{"compound": "TaNb₂WO₈", "space_group": "P1̄", "method": "PBEsol", "unit cell volume [Å³]": 137.7, "number of formula units Z": 1}
{"compound": "ordered Mg₀.₅Zn₀.₅SnAs₂", "space_group": "Ama2", "method": "r²SCAN", "unit cell volume (32 atoms) [Å³]": 848.9, "volume per atom [Å³]": 26.53}